{"formula": "MgSn2F6", "sg": "P21/c", "case": "holes", "xc": "HSE06+SOC", "Seebeck coefficient α for a doping density of 1e+18/cm³ at 300 K [μV/K]": 732, "Seebeck coefficient α for a doping density of 1e+19/cm³ at 300 K [μV/K]": 534, "Seebeck coefficient α for a doping density of 1e+20/cm³ at 300 K [μV/K]": 338, "Seebeck coefficient α for a doping density of 1e+21/cm³ at 300 K [μV/K]": 158}
{"formula": "BiInS2", "sg": "C2/c", "case": "holes", "xc": "r2SCAN+SOC", "remark": "The undoped crystal's own electrons and holes change the coefficient by 10 μV/K or more up to 10²¹ per cm³ at 300 K, up to 10²¹ at 600 K and up to 10²¹ at 900 K, and the second set's often at heavier doping and lower temperature too. Those values, of which some even have their sign reversed, hang on the overlap, and on giving electrons and holes the same relaxation time. r2SCAN can close a real gap. HSE06 gives these bands no gap", "Seebeck coefficient α for a doping density of 1e+20/cm³ at 300 K [μV/K]": -1}
{"formula": "2H-InCuO2", "sg": "P63/mmc", "case": "CB electrons", "xc": "r2SCAN+SOC", "remark": "The undoped crystal's own electrons and holes change the coefficient by 10 μV/K or more up to 10¹⁸ per cm³ at 600 K and up to 10¹⁹ at 900 K, and the second set's often at heavier doping and lower temperature too. Those values hang on the gap, and on giving electrons and holes the same relaxation time. r2SCAN usually makes a gap too narrow. HSE06 gives these bands a gap of 1.68 eV", "Seebeck coefficient α for a doping density of 1e+18/cm³ at 300 K [μV/K]": -404, "Seebeck coefficient α for a doping density of 1e+19/cm³ at 300 K [μV/K]": -212, "Seebeck coefficient α for a doping density of 1e+20/cm³ at 300 K [μV/K]": -72}
{"formula": "ordered PbZr0.5Ti0.5O3", "sg": "Cm", "case": "free holes", "xc": "r2SCAN+SOC", "Seebeck coefficient α for a doping density of 1e+18/cm³ at 300 K [μV/K]": 451, "Seebeck coefficient α for a doping density of 1e+19/cm³ at 300 K [μV/K]": 256, "Seebeck coefficient α for a doping density of 1e+20/cm³ at 300 K [μV/K]": 97, "Seebeck coefficient α for a doping density of 1e+21/cm³ at 300 K [μV/K]": 61}
{"formula": "Sr6BiAlB6O18", "sg": "R-3", "case": "free holes", "xc": "HSE06+SOC", "Seebeck coefficient α for a doping density of 1e+18/cm³ at 300 K [μV/K]": 699, "Seebeck coefficient α for a doping density of 1e+19/cm³ at 300 K [μV/K]": 501, "Seebeck coefficient α for a doping density of 1e+20/cm³ at 300 K [μV/K]": 302, "Seebeck coefficient α for a doping density of 1e+21/cm³ at 300 K [μV/K]": 101}
{"formula": "ordered Ba0.5Sr0.5CuSeF", "sg": "P4mm", "case": "CB electrons", "xc": "HSE06+SOC", "Seebeck coefficient α for a doping density of 1e+18/cm³ at 300 K [μV/K]": -342, "Seebeck coefficient α for a doping density of 1e+19/cm³ at 300 K [μV/K]": -159, "Seebeck coefficient α for a doping density of 1e+20/cm³ at 300 K [μV/K]": -74}
{"formula": "rhombohedral Li3In2P3O12", "case": "free holes", "xc": "r2SCAN+SOC", "remark": "The holes are so heavy that they may hop rather than move in bands, which the calculation assumes", "Seebeck coefficient α for a doping density of 1e+18/cm³ at 300 K [μV/K]": 748, "Seebeck coefficient α for a doping density of 1e+19/cm³ at 300 K [μV/K]": 550, "Seebeck coefficient α for a doping density of 1e+20/cm³ at 300 K [μV/K]": 352, "Seebeck coefficient α for a doping density of 1e+21/cm³ at 300 K [μV/K]": 154}
{"formula": "GaZnAgSe3", "sg": "Cm", "case": "CB electrons", "xc": "r2SCAN+SOC", "remark": "The undoped crystal's own electrons and holes change the coefficient by 10 μV/K or more up to 10¹⁸ per cm³ at 900 K, and the second set's often at heavier doping and lower temperature too. Those values hang on the gap, and on giving electrons and holes the same relaxation time. r2SCAN usually makes a gap too narrow. HSE06 gives these bands a gap of 1.14 eV", "Seebeck coefficient α for a doping density of 1e+18/cm³ at 300 K [μV/K]": -214, "Seebeck coefficient α for a doping density of 1e+19/cm³ at 300 K [μV/K]": -74, "Seebeck coefficient α for a doping density of 1e+20/cm³ at 300 K [μV/K]": -23}
{"formula": "TlLu3C", "sg": "Pm-3m", "case": "free holes", "xc": "HSE06+SOC", "Seebeck coefficient α for a doping density of 1e+18/cm³ at 300 K [μV/K]": -58, "Seebeck coefficient α for a doping density of 1e+19/cm³ at 300 K [μV/K]": -53, "Seebeck coefficient α for a doping density of 1e+20/cm³ at 300 K [μV/K]": 32, "Seebeck coefficient α for a doping density of 1e+21/cm³ at 300 K [μV/K]": 37}
{"formula": "fluorite-type BaCl2", "case": "CB electrons", "xc": "HSE06+SOC", "Seebeck coefficient α for a doping density of 1e+18/cm³ at 300 K [μV/K]": -567, "Seebeck coefficient α for a doping density of 1e+19/cm³ at 300 K [μV/K]": -372, "Seebeck coefficient α for a doping density of 1e+20/cm³ at 300 K [μV/K]": -192, "Seebeck coefficient α for a doping density of 1e+21/cm³ at 300 K [μV/K]": -63}
{"formula": "La2GeI2", "sg": "R-3m", "case": "holes", "xc": "r2SCAN+SOC", "remark": "The undoped crystal's own electrons and holes change the coefficient by 10 μV/K or more up to 10¹⁹ per cm³ at 600 K and up to 10²⁰ at 900 K, and the second set's often at heavier doping and lower temperature too. Those values, of which some even have their sign reversed, hang on the gap, and on giving electrons and holes the same relaxation time. r2SCAN usually makes a gap too narrow. HSE06 gives these bands a gap of 0.60 eV", "Seebeck coefficient α for a doping density of 1e+18/cm³ at 300 K [μV/K]": 668, "Seebeck coefficient α for a doping density of 1e+19/cm³ at 300 K [μV/K]": 472, "Seebeck coefficient α for a doping density of 1e+20/cm³ at 300 K [μV/K]": 291, "Seebeck coefficient α for a doping density of 1e+21/cm³ at 300 K [μV/K]": 131}
{"formula": "TiSnO3", "sg": "P21/m", "case": "electrons", "xc": "r2SCAN+SOC", "Seebeck coefficient α for a doping density of 1e+18/cm³ at 300 K [μV/K]": -692, "Seebeck coefficient α for a doping density of 1e+19/cm³ at 300 K [μV/K]": -494, "Seebeck coefficient α for a doping density of 1e+20/cm³ at 300 K [μV/K]": -299, "Seebeck coefficient α for a doping density of 1e+21/cm³ at 300 K [μV/K]": -124}